Calculated properties

Sn2PbMgO6 [R3] / MACE-MPA-0 (machine-learned potential) / volume of the conventional unit cell (hexagonal axes) 400.5 Å³ / number of atoms in the cell 30
NiSeO4 [Cmcm] / DFT-PBE / unit-cell volume 290.6 Å³ / number of formula units Z 4
zinc-blende InP / DFT-r2SCAN / cell volume V 206.0 Å³ / number of formula units Z 4
AuCd-type IrMo / DFT-PBEsol / unit cell volume 58.15 Å³ / number of atoms in the cell 4 / volume per atom 14.54 Å³
PdCo2Ti3Sb3 [Imm2] / DFT-r2SCAN / unit cell volume (18 atoms) 319.3 Å³
TlNaF4 [P3_121] / DFT-r2SCAN / cell volume V (36 atoms) 476.6 Å³
Fe2Mn2Ba3O8 [P1] / DFT-r2SCAN / unit cell volume 248.7 Å³ / number of formula units Z 1
Ga5CoY [P4/mmm] / DFT-PBEsol / cell volume V 117.3 Å³ / number of atoms in the cell 7 / volume per atom 16.76 Å³